Computed values

We ran DFT-r2SCAN on Ca2ZnP2 [P6_3/mmc, #194] and found that its volume is 22.2 Å³ per atom.
When a Ti3Ir/AlAs(110) stack is calculated with DFT-r2SCAN, the interface energy is 0.37 J/m².
When PdSnF6 [P-31c] (at 300 K) is calculated with DFT-r2SCAN, the lattice thermal conductivity within one 100 nm grain (a) is 2.5 W/(m K), the lattice thermal conductivity within one 100 nm grain (b) is 2.5 W/(m K) and the lattice thermal conductivity within one 100 nm grain (c) is 4.3 W/(m K).
When CaYAuZn [F-43m] is calculated with DFT-r2SCAN, the electrons per atom (filled shells, Y 4d) is 2.5, the band centre from the Fermi level (filled shells, Y 4d) is -1.94 eV, the electrons per atom (filled shells, Au 5d) is 9.7, the band centre from the Fermi level (filled shells, Au 5d) is -4.79 eV, the electrons per atom (filled shells, Zn 3d) is 10 and the band centre from the Fermi level (filled shells, Zn 3d) is -7.30 eV.